DFT results

compound, space group, functional, result
ZnSe, Fm-3m, PET-OMat-S (machine-learned potential), unit cell volume 155.8 Å³; number of atoms in the cell 8; volume per atom 19.47 Å³
orthorhombic Ni3Ge2, "Pnma, orthorhombic", r2SCAN meta-GGA, unit cell volume 249.8 Å³; number of atoms in the cell 20; volume per atom 12.49 Å³
orthorhombic DyMnGe, "Pnma, orthorhombic", r2SCAN meta-GGA, unit cell volume 236.9 Å³; number of atoms in the cell 12
monoclinic NaN3, -, rev-vdW-DF2, unit cell volume (Z = 2) 113.1 Å³; volume per atom 14.14 Å³
monoclinic LiFe2F6, "C2/m, monoclinic", DFT (PBE), unit cell volume 214.9 Å³; number of atoms in the cell 18
CaAg3Al2, Cmmm, vdW-DF2, unit cell volume 258.1 Å³; number of atoms in the cell 12; volume per atom 21.50 Å³
tetragonal V5Si3, -, r2SCAN meta-GGA, unit cell volume 410.6 Å³; number of formula units Z 4
orthorhombic CsNa2Sb, "Pmmn, orthorhombic", r2SCAN+rVV10, unit cell volume 304.2 Å³; number of atoms in the cell 8
orthorhombic YInAlN3, "Imm2, orthorhombic", PET-OMAD-S (machine-learned potential), unit cell volume (12 atoms) 141.6 Å³; volume per atom 11.80 Å³
tetragonal Ca2MgAl, "P4/mmm, tetragonal", r2SCAN meta-GGA, unit cell volume (Z = 1) 112.9 Å³
trigonal GaGeS3, "P-31m, trigonal", r2SCAN+D3(BJ), unit cell volume (10 atoms) 205.1 Å³
tetragonal IrAlCu2, "P4mm, tetragonal", DFT-LDA, unit cell volume (4 atoms) 48.95 Å³
orthorhombic RuW3CN3, "Amm2, orthorhombic", r2SCAN meta-GGA, unit cell volume 164.4 Å³; number of atoms in the cell 16; volume per atom 10.27 Å³
orthorhombic ZnB4Sn, "Pmmm, orthorhombic", r2SCAN meta-GGA, unit cell volume (Z = 1) 63.85 Å³
orthorhombic TiNbGe2Si2, "F222, orthorhombic", DFT (PBEsol), unit cell volume 357.6 Å³; number of atoms in the cell 24
SiSn, F-43m, GFN1-xTB (tight binding), unit cell volume 219.5 Å³; number of formula units Z 4
orthorhombic Cs4InVP4, "I222, orthorhombic", MACE-MPA-0 (machine-learned potential), unit cell volume 703.1 Å³; number of atoms in the cell 20
orthorhombic MgTi3Ir2NiIn2, "Amm2, orthorhombic", DFT (PBEsol), unit cell volume (Z = 2) 287.7 Å³
monoclinic C7H5P, "Pc, monoclinic", rVV10, unit cell volume (26 atoms) 307.2 Å³
monoclinic Na5TlCo2Hf2V6O24, "C2, monoclinic", r2SCAN meta-GGA, unit cell volume (80 atoms) 1055 Å³; volume per atom 13.19 Å³
RuAl3, P42/mnm, r2SCAN meta-GGA, unit cell volume 275.9 Å³; number of formula units Z 4
orthorhombic Ba5GeO3, "Cmcm, orthorhombic", r2SCAN meta-GGA, unit cell volume (36 atoms) 956.2 Å³
tetragonal Ta2Co, "I4/mcm, tetragonal", SevenNet-0 (machine-learned potential), unit cell volume 187.4 Å³; number of formula units Z 4; volume per atom 15.61 Å³
β′-Ni2TiAl, -, r2SCAN meta-GGA, unit cell volume (Z = 4) 199.5 Å³